Within r2SCAN meta-GGA, the (201) surface plane of Ti3VC4 [Cmmm] is found to have a workfunction of 4.15 eV.
CuPt2RhO6 [Cmmm] was studied in r2SCAN meta-GGA, where its DOS(EF) (with SOC) equals 0.37 per eV per atom and its cohesive energy with SOC equals 4.33 eV atom⁻¹.
Within r2SCAN meta-GGA, PbZrO3 [Cm] is found to have a NLO coefficient d_powder of 3.31 pm/V, a d_max for E(2ω) ∥ E(ω) of 5.37 pm/V and a Miller's delta of 0.036 pm/V.
LuY3Cu4Ge4 [P63mc] was studied in r²SCAN+rVV10, where its bulk elastic modulus equals 95 GPa.
Sr5Ge2Sb2 [Cmce] was studied in r²SCAN+rVV10, where its magnetic moment equals 0.00 μB/atom.
FeCr2TiO6 [P1] was studied in HSE06 hybrid DFT, where its largest unsigned sphere-projected magnetic moment among iron sites equals 3.35 Bohr magnetons and its largest unsigned sphere-projected magnetic moment among chromium sites equals 2.48 Bohr magnetons.
Within HSE06 hybrid DFT, C on the La site in hexagonal lanthanum oxide [P-3m1] (remark: C_La(-3) can rearrange into a lower defect; C_La can rearrange into a lower defect; the host may rearrange around C_La(-3)) is found to have a total magnetisation (charge state -3) of 2 Bohr magnetons.
GeSi7C2 [R3m] (biaxially strained by -1.5% in the (11-20) plane, cell otherwise fixed) was studied in SevenNet-0 (machine-learned potential), where its strain energy per atom equals 6.322 meV/atom and its average in-plane normal stress (+ tensile, − compressive) equals -4.299 GPa.
The (100) surface plane of SrMgB2O5 [P21/c] (top layer O, then O and SrB) was studied in r2SCAN meta-GGA, where its theoretical surface band gap equals 4.97 eV.
ScIn2AlO6 [R3] (300 K) was studied in r2SCAN meta-GGA, where its phonon frequency below which 50% of the heat is carried equals 71 cm^-1 and its phonon frequency below which 90% of the heat is carried equals 127 cm^-1.
Within r²SCAN + SOC, MnIn3Br5 [I4/mcm] is found to have a magnetic anisotropy energy density of -0.047 MJ/m³ and a MCA energy of -0.081 meV per magnetic atom.
Within r²SCAN+U, inverse spinel nickel gallate [P4122] is found to have a magnetic moment of 0.00 μB/atom.